Calculated properties

orthorhombic BrLaO$_{2}$Sr in Cmcm, No. 63 was studied in DFT-r2SCAN, where its V$_{zz}$ at the Sr nucleus equals 9.34 ×10²¹ V/m², its EFG asymmetry parameter η at the Sr site equals 0.12, its absolute value of the nuclear quadrupole coupling constant of strontium equals 68.9 MHz, its max. NQR freq. (Sr) equals 11.5 MHz, its V$_{zz}$ at the La nucleus equals 17.2 ×10²¹ V/m² and its EFG asymmetry parameter η at the La site equals 0.15.
Within DFT-r2SCAN, orthorhombic BiPd$_{2}$Sn in Pmmn, No. 59 is found to have a V$_{zz}$ at the Pd nucleus of -6.54 ×10²¹ V/m², an EFG asymmetry parameter η at the Pd site of 0.00, an absolute value of the nuclear quadrupole coupling constant of palladium of 104 MHz, a max. NQR freq. (Pd) of 31.3 MHz, a V$_{zz}$ at the Sn nucleus of 6.95 ×10²¹ V/m² and an EFG asymmetry parameter η at the Sn site of 0.48.
TmPt2Sn in P63/mmc was studied in DFT-r2SCAN, where its V$_{zz}$ at the Sn nucleus equals 19.7 ×10²¹ V/m² and its EFG asymmetry parameter η at the Sn site equals 0.00.
monoclinic AgCaS$_{3}$Sc in P2$_{1}$/m, No. 11 was studied in DFT-r2SCAN, where its V$_{zz}$ at the Sc nucleus equals 0.90 ×10²¹ V/m², its EFG asymmetry parameter η at the Sc site equals 0.53, its absolute value of the nuclear quadrupole coupling constant of scandium equals 4.79 MHz and its max. NQR freq. (Sc) equals 0.997 MHz.
Within DFT-r2SCAN, V4Rh2Pt3 in C2/m is found to have a V$_{zz}$ at the Rh nucleus of -2.98 ×10²¹ V/m² and an EFG asymmetry parameter η at the Rh site of 0.56.
Within DFT-r2SCAN, hexagonal BCuPd$_{3}$Sr in P6/mmm, No. 191 is found to have a V$_{zz}$ at the Pd nucleus of -9.95 ×10²¹ V/m², an EFG asymmetry parameter η at the Pd site of 0.64, an absolute value of the nuclear quadrupole coupling constant of palladium of 159 MHz, a max. NQR freq. (Pd) of 44.6 MHz, a V$_{zz}$ at the Cu nucleus of -5.35 ×10²¹ V/m² and an EFG asymmetry parameter η at the Cu site of 0.00.
monoclinic C$_{8}$H$_{6}$CaO$_{5}$ in P2$_{1}$/c, No. 14 was studied in r2SCAN+rVV10, where its V$_{zz}$ at the Ca nucleus equals 1.64 ×10²¹ V/m², its EFG asymmetry parameter η at the Ca site equals 0.19, its absolute value of the nuclear quadrupole coupling constant of calcium equals 1.61 MHz and its max. NQR freq. (Ca) equals 0.345 MHz.
orthorhombic AgMg$_{3}$Pt in Cmcm, No. 63 was studied in DFT-r2SCAN, where its V$_{zz}$ at the Ag nucleus equals -1.17 ×10²¹ V/m² and its EFG asymmetry parameter η at the Ag site equals 0.28.